Simulation summary

[r²SCAN] HfAg (space group P4/nmm), (100) surface, ending in half a plane of HfAg over HfAg: WF = 3.44 eV
[OFR2] Sb6SeS5 (space group P1, No. 1) (remark: doubtful): DOS near E_F (about ±0.4 eV) = 0.141 states/eV per atom
[r2SCAN+U] Fe3Pu(BO3)4 (space group C2, No. 5): B–O nearest-neighbor distance = 1.36 Å, Fe–O nearest-neighbor distance = 1.96 Å, Pu–O nearest-neighbor distance = 2.38 Å
[r2SCAN+rVV10] CuZn2AlTe4 (space group I-42m, No. 121): hydrostatic pressure coefficient of the energy gap = 98.6 meV/GPa, theoretical volume deformation potential of the band gap a_V = -5.46 eV, theoretical volume deformation potential of the minimum direct band gap = -5.46 eV, hydrostatic bulk modulus = 55.4 GPa
[r2SCAN + SOC] LaCuTeS (space group P2_1/c, No. 14), free holes (remark: The undoped crystal's own electrons and holes change the coefficient by 10 μV/K or more up to 10¹⁸ per cm³ at 600 K and up to 10¹⁹ at 900 K, and the second set's often at heavier doping and lower temperature too. Those values hang on the gap, and on giving electrons and holes the same relaxation time. r2SCAN usually makes a gap too narrow. HSE06 gives these bands a gap of 0.87 eV): 300 K Seebeck coefficient when doped to 1e+18 carriers per cubic centimeter = 383 μV K⁻¹, 300 K Seebeck coefficient when doped to 1e+19 carriers per cubic centimeter = 199 μV K⁻¹, 300 K Seebeck coefficient when doped to 1e+20 carriers per cubic centimeter = 85 μV K⁻¹, 300 K Seebeck coefficient when doped to 1e+21 carriers per cubic centimeter = 34 μV K⁻¹
[r²SCAN] Zr3PdAu2Al3 (space group P-62m, No. 189) (remark: metallic, and in good metals electrons carry most of the heat): ratio of bulk modulus to shear modulus = 2.02, longitudinal wave speed c_L = 5.30 km s⁻¹, S-wave velocity V_S = 2.89 km s⁻¹, Debye-averaged speed of sound = 3.23 km s⁻¹, θ_D = 365 K, minimum lattice contribution to the thermal conductivity = 0.89 W/mK
[GGA-PBEsol] MgZn5S2Se2Te2 (space group P1, No. 1): theoretical band-gap energy = 1.05 eV
[r²SCAN] DyPdPb (space group P-62m, No. 189): mean atomic volume = 22.4 Å³ per atom